Calculated properties

formula; space group; method; unit-cell volume [Å³]; number of atoms in the cell
tetragonal AuAg3Y6La2; I4mm, tetragonal; DFT (PBEsol); 627.3; 24